Simulation summary

Calculations on ScCoBa₃O₆ [R-3c, rhombohedral] (at 600 K) with r2SCAN+U yield a phonon frequency at 50% of cumulative κ_lat (grain size 100 nm) of 94 cm⁻¹ and a phonon frequency at 90% of cumulative κ_lat (grain size 100 nm) of 317 cm⁻¹.
Calculations on RuTl₇P₈O₁₆F₁₆ [C2/m, monoclinic] with r2SCAN+rVV10 yield a formation energy of -2.19 eV per atom.
With DFT-r2SCAN, we obtain for Ni₂FeTi₃ [Cmmm, orthorhombic] a total magnetic moment per atom of 0.00 μ_B/atom.
Calculations on a MgBaSi(001) slab [Pnma, orthorhombic] (outermost layer Ba, subsurface Si, from the bulk band edges) with DFT-r2SCAN yield an E_vac − E_CBM of 1.64 eV.
With DFT-r2SCAN, we obtain for SrZnIn2Sn [I4mm] a formation energy of -0.40 eV per atom.
With DFT-PBEsol, we obtain for Zn₆MgS₆Se [R3m, rhombohedral] (-2% biaxial strain in the (0001) plane) an electron band mass of 0.17 m_0.
With DFT-r2SCAN, we obtain for LaPt2InSi [P4/nmm] a L* of 73, a CIE 1976 a* coordinate of 1, a CIELAB b* of 6 and a metric chroma C*ab of 6.
Calculations on Bi₂GeTe₄ (0001) with a Co₂MnSi (111) overlayer with r2SCAN+rVV10 with HSE06 band edges (remark: this method failed a lab check: a barrier's change between two metals on one substrate) yield a hole barrier height of 0.531 eV.